First-principles data

orthorhombic Al4CO4(110) deposited on orthorhombic SrCaSi(100) by r²SCAN+rVV10 with HSE06 band edges → valence band offset E_v(film) − E_v(substrate) -3.10 eV, conduction band offset E_c(film) − E_c(substrate) 1.26 eV
trigonal SrMg2Bi2(0001) deposited on orthorhombic Cs2S3(110) by r²SCAN+rVV10 with HSE06 band edges → valence band offset E_v(film) − E_v(substrate) 1.48 eV, conduction band offset E_c(film) − E_c(substrate) -0.375 eV
Cmcm Al2TiO5(010) on P42/nmc ZrO2(101) by r²SCAN+rVV10 with HSE06 band edges → valence band offset E_v(film) − E_v(substrate) 0.00984 eV, conduction band offset E_c(film) − E_c(substrate) -0.961 eV
cubic YN(100) deposited on SnSe(010) [Cmcm] by r²SCAN+rVV10 with HSE06 band edges → valence band offset E_v(film) − E_v(substrate) -0.14 eV, conduction band offset E_c(film) − E_c(substrate) 0.44 eV
tetragonal CuGaS2(110) deposited on cubic AlP(110) by r²SCAN+rVV10 → valence band offset E_v(film) − E_v(substrate) 0.62 eV
cubic NbRuSb(110) deposited on rhombohedral KSmS2(10-14) by r²SCAN+rVV10 with HSE06 band edges (remark: 4f levels left out) → valence band offset E_v(film) − E_v(substrate) 1.67 eV, conduction band offset E_c(film) − E_c(substrate) -0.43 eV
trigonal BaMg2Sb2(10-11) deposited on orthorhombic Si2N2O(010) by r²SCAN+rVV10 with HSE06 band edges → valence band offset E_v(film) − E_v(substrate) 2.75 eV, conduction band offset E_c(film) − E_c(substrate) -2.73 eV
trigonal SiO2(10-10) deposited on tetragonal Ca3BN3(110) by r²SCAN+rVV10 with HSE06 band edges → valence band offset E_v(film) − E_v(substrate) -4.96 eV, conduction band offset E_c(film) − E_c(substrate) 1.61 eV
orthorhombic BaBr2(001) deposited on tetragonal SrHBr(001) by r²SCAN+rVV10 with HSE06 band edges → valence band offset E_v(film) − E_v(substrate) 0.05 eV, conduction band offset E_c(film) − E_c(substrate) 0.47 eV
cubic ZrO2(111) deposited on cubic Cs2SnCl6(111) by r²SCAN+rVV10 with HSE06 band edges → valence band offset E_v(film) − E_v(substrate) 0.754 eV, conduction band offset E_c(film) − E_c(substrate) 1.83 eV
tetragonal CdSnAs2(110) deposited on tetragonal AlInAs2(100) [zincblende (110)] by r²SCAN+rVV10 with HSE06 band edges (remark: not checked against measurements) → valence band offset E_v(film) − E_v(substrate) 0.27 eV, conduction band offset E_c(film) − E_c(substrate) -0.94 eV
hexagonal ZnS(10-10) deposited on M'-GdTaO4(11-1) by r²SCAN+rVV10 with HSE06 band edges (remark: 4f levels left out) → valence band offset E_v(film) − E_v(substrate) 2.01 eV, conduction band offset E_c(film) − E_c(substrate) -0.150 eV
β-Zr2N2S(10-10) deposited on hexagonal CdSe(10-10) by r²SCAN+rVV10 with HSE06 band edges → valence band offset E_v(film) − E_v(substrate) 0.71 eV, conduction band offset E_c(film) − E_c(substrate) 0.68 eV
cubic GaAs(110) deposited on tetragonal ZnSiAs2(110) by r²SCAN+rVV10 with HSE06 band edges → valence band offset E_v(film) − E_v(substrate) 0.167 eV, conduction band offset E_c(film) − E_c(substrate) -0.221 eV
cubic Si(100) deposited on orthorhombic Pb2OClF(010) by r²SCAN+rVV10 with HSE06 band edges → valence band offset E_v(film) − E_v(substrate) 2.13 eV, conduction band offset E_c(film) − E_c(substrate) -0.09 eV
Fd-3m Ca2Ta2O7(110) on P2/c InTaO4(110) by r²SCAN+rVV10 with HSE06 band edges → valence band offset E_v(film) − E_v(substrate) 1.39 eV, conduction band offset E_c(film) − E_c(substrate) -0.260 eV